Computed values

Within DFT-PBEsol, Zr4CoNi3Ge4 (I-42m) is found to have a unit-cell volume of 368.8 Å³, a number of formula units Z of 2 and a volume per atom of 15.37 Å³.
SnB₃O₆ (Pa3̄, cubic) was studied in DFT (r2SCAN), where its volume of the unit cell equals 1164 Å³ and its number of atoms in the cell equals 80.
Within PET-OMAD-S (machine-learned potential), Al6P5As (P3m1) is found to have a volume of the conventional unit cell (12 atoms) of 250.2 Å³ and a volume per atom of 20.85 Å³.
Within optPBE-vdW, CsBaBr₃ (Pnma, orthorhombic) is found to have a volume of the conventional unit cell of 837.4 Å³ and a number of formula units Z of 4.
CdGeP₂ chalcopyrite was studied in DFT-PBEsol, where its unit cell volume equals 354.6 Å³ and its number of formula units Z equals 4.
Within DFT-PBE, PbAl₂O₄ (I4̄, tetragonal) is found to have a volume of the unit cell of 215.2 Å³ and a number of atoms in the cell of 14.
Mg₂HfTiO₆ (R3, rhombohedral) was studied in r2SCAN+U, where its conventional cell volume (hexagonal axes) equals 322.8 Å³, its number of atoms in the cell equals 30 and its volume per atom equals 10.76 Å³.
Within PBE+U, Na₂LiGdGa₈ (P6/mmm, hexagonal) is found to have a cell volume (12 atoms) of 251.5 Å³.
marcasite FeTe₂ (Pnnm, orthorhombic) was studied in DFT (r2SCAN), where its cell volume V equals 127.1 Å³, its number of formula units Z equals 2 and its volume per atom equals 21.19 Å³.
Within PET-MAD-S 1.6 (machine-learned potential), IrSb (P6₃mc, hexagonal) is found to have a unit cell volume (Z = 2) of 100.9 Å³.
Within DFT (r2SCAN), Cs₂TiTeO₆ (Fm3̄m, cubic) is found to have a cell volume of 542.0 Å³ and a number of atoms in the cell of 40.
Within DFT (LDA), NaSrTa₂O₆ (Cmmm, orthorhombic) is found to have a volume of the conventional unit cell of 245.4 Å³ and a number of formula units Z of 2.
Au₂SnTe₂ (R3̄m, rhombohedral) was studied in r2SCAN+rVV10, where its unit cell volume (hexagonal axes) equals 402.6 Å³ and its number of atoms in the cell equals 15.
Within PET-MAD-S 1.6+D3(BJ) (machine-learned potential), Cs₂Ag₂ZrSe₄ (C2, monoclinic) is found to have a unit cell volume of 1120 Å³ and a number of atoms in the cell of 36.
Within r2SCAN+rVV10, Sb₂SiS₆ (C2, monoclinic) is found to have a volume of the conventional unit cell (Z = 2) of 459.9 Å³.
Within OFR2, antiperovskite Lu₃AlC (Pm3̄m, cubic) is found to have a cell volume (Z = 1) of 103.2 Å³ and a volume per atom of 20.65 Å³.